Computed values

AgMgBi in F-43m, at 3 GPa
functional: PBEsol
lowest optical phonon at the zone centre (negative if imaginary): 130.4 cm⁻¹